Crystal  Symmetry  Method  Result
Cs2RbTlBr6  P21/c  r²SCAN+rVV10  average Cs Bader charge 0.86 e; average Rb Bader charge 0.83 e; average Tl Bader charge 1.19 e; average Br Bader charge -0.62 e
FrK₂PdF₅  P4/mbm  r²SCAN  average Fr Bader charge 0.92 e; average K Bader charge 0.89 e; average Pd Bader charge 1.04 e; average F Bader charge -0.75 e
Y6ZnSb2  P-62m  r²SCAN+rVV10  average Y Bader charge 1.18 e; average Zn Bader charge -2.62 e; average Sb Bader charge -2.24 e
MgTi₄InC₂  P-6m2  r²SCAN  average Mg Bader charge 0.92 e; average Ti Bader charge 1.10 e; average In Bader charge -0.82 e
Ca2AuSi2  C2/m  r²SCAN  average Ca Bader charge 1.40 e; average Au Bader charge -1.32 e; average Si Bader charge -0.74 e
Sr₆GaN₅  P6₃/mcm  r²SCAN  average Sr Bader charge 1.41 e; average Ga Bader charge 1.14 e; average N Bader charge -1.92 e
beta-BaVSi₂O₇  -  r²SCAN+U  average Ba Bader charge 1.70 e; average V Bader charge 2.12 e; average Si Bader charge 3.34 e; average O Bader charge -1.50 e
LiBC  P63/mmc  r²SCAN  average Li Bader charge 0.87 e; average B Bader charge 1.78 e; average C Bader charge -2.65 e
RbKNa2Te2  P4mm  r²SCAN+rVV10  average Rb Bader charge 0.76 e; average K Bader charge 0.80 e; average Na Bader charge 0.81 e; average Te Bader charge -1.58 e
Ni2MnS6  C2/m  r²SCAN+rVV10  average Ni Bader charge 0.75 e; average Mn Bader charge 1.33 e; average S Bader charge -0.47 e
C₂₄H₁₆N₈O₁₂  P-1  r²SCAN+rVV10  average C Bader charge 0.32 e; average H Bader charge 0.20 e; average O Bader charge -0.73 e; average N Bader charge -0.26 e
ScIr₂Ga  P4/mmm  r²SCAN  average Sc Bader charge 1.62 e; average Ir Bader charge -1.10 e; average Ga Bader charge 0.59 e
B19 VPt  Pmma  r²SCAN  average V Bader charge 1.18 e; average Pt Bader charge -1.18 e
C₄₄H₂₄N₄  P-1  r²SCAN+rVV10  average C Bader charge 0.07 e; average H Bader charge 0.07 e; average N Bader charge -1.23 e
Fe6CoRh5  Immm  r²SCAN  average Fe Bader charge 0.61 e; average Co Bader charge -0.10 e; average Rh Bader charge -0.71 e
Mg₂PdGa  P6₃/mmc  r²SCAN  average Mg Bader charge 1.50 e; average Pd Bader charge -2.61 e; average Ga Bader charge -0.38 e